- PtAu in Pm-3m: DFT-LDA volume of the unit cell 31.34 Å³, number of formula units Z 1
- Mg$_4$ScAg$_5$ in P4/mmm: DFT (PBEsol) unit cell volume (Z = 1) 180.3 Å³
- Cu2PtCl6 in C2/m: r2SCAN+rVV10 cell volume (Z = 2) 391.3 Å³, volume per atom 21.74 Å³
- Ti5Ta2Si2N10 in P-3m1: DFT (PBEsol) conventional cell volume (19 atoms) 188.3 Å³
- MgCoF$_6$ in R-3: r2SCAN+U volume of the unit cell (hexagonal axes, Z = 3) 268.3 Å³
- GaSi2P in R3m: r2SCAN meta-GGA unit cell volume (hexagonal axes, 12 atoms) 242.5 Å³
- trizinc bis(orthophosphate) in P-1: r2SCAN+rVV10 unit-cell volume 142.9 Å³, number of atoms in the cell 13
- Li$_4$Ni$_2$Pt$_3$Ge in R-3m: r2SCAN meta-GGA unit cell volume (hexagonal axes) 360.3 Å³, number of atoms in the cell 30
- Zr$_2$TiMoS$_8$ in P2/m: DFT-LDA volume of the conventional unit cell (12 atoms) 223.1 Å³
- hafnium monocarbide in R3m: DFT (PBEsol) unit cell volume (hexagonal axes) 1018 Å³, number of formula units Z 33
- Mn2Fe2RhZn in P4/nmm: r2SCAN meta-GGA cell volume 157.9 Å³, number of atoms in the cell 12
- Ni$_5$Si$_3$ in Cmmm: DFT (PBE) unit cell volume (Z = 2) 176.9 Å³, volume per atom 11.06 Å³
- SrEuOs$_4$P$_4$ in P4/mmm: r2SCAN meta-GGA cell volume (Z = 1) 182.3 Å³
- La2Ni3PdSb4 in Pccm: r2SCAN meta-GGA unit cell volume 416.8 Å³, number of atoms in the cell 20
- Rb$_4$IBr$_3$F$_4$ in Amm2: SevenNet-l3i5 (machine-learned potential) unit cell volume (24 atoms) 699.4 Å³
- Au$_2$SnTiTe$_4$ in Fmm2: r2SCAN meta-GGA volume of the conventional unit cell (Z = 4) 1049 Å³
- CdPtGeO$_5$ in C2/c: r2SCAN meta-GGA volume of the conventional unit cell (Z = 4) 387.5 Å³, volume per atom 12.11 Å³
- Ga2MoO6 in Pbcn: r2SCAN meta-GGA unit cell volume (36 atoms) 378.4 Å³, volume per atom 10.51 Å³
- WMo$_4$Si$_3$ in I4/mcm: r2SCAN meta-GGA unit cell volume 456.6 Å³, number of formula units Z 4
- NbAu$_3$Zn$_2$ in P4/mmm: DFT-LDA cell volume (6 atoms) 91.51 Å³, volume per atom 15.25 Å³
- Hf$_2$SnSiO$_8$ in Pm: DFT (PBEsol) unit-cell volume (12 atoms) 134.6 Å³, volume per atom 11.22 Å³
- WTiO$_4$ in Cmmm: DFT (PBE) cell volume V 132.9 Å³, number of atoms in the cell 12
- LaMn$_2$Ge$_2$H in I4mm: r2SCAN meta-GGA unit cell volume 202.0 Å³, number of formula units Z 2
- CsYMo$_2$O$_8$ in P2/c: HSE06 hybrid DFT cell volume 397.9 Å³, number of atoms in the cell 24, volume per atom 16.58 Å³